{"formula": "GeSi3TaZr3", "sg": "#6", "xc": "DFT-PBEsol", "unit cell volume [Å³]": 135.4, "number of formula units Z": 1}
{"formula": "Al5Co3Ru2", "sg": "#187", "xc": "SevenNet-0 (machine-learned potential)", "unit cell volume (Z = 1) [Å³]": 140.9}
{"formula": "As7B3Ga4", "sg": "#146", "xc": "DFT-HSE06", "unit cell volume (hexagonal axes, Z = 3) [Å³]": 771.9, "volume per atom [Å³]": 18.38}
{"formula": "Cd2HgTe3", "sg": "P3m1", "xc": "PET-OMAD-S (machine-learned potential)", "unit cell volume [Å³]": 206.3, "number of formula units Z": 1}
{"formula": "BeMg3O4", "sg": "#8", "xc": "MACE-MPA-0 (machine-learned potential)", "unit cell volume (16 atoms) [Å³]": 174.6, "volume per atom [Å³]": 10.91}
{"formula": "BaLu2Te4", "sg": "#62", "xc": "r²SCAN+rVV10", "unit cell volume (28 atoms) [Å³]": 949.2}
{"formula": "orthorhombic beryllium silicon nitride", "sg": "#33", "xc": "LAK", "unit cell volume [Å³]": 134.4, "number of atoms in the cell": 16}
{"formula": "MgSn2O5", "sg": "Cmcm", "xc": "DFT-PBE", "unit cell volume (32 atoms) [Å³]": 432.2}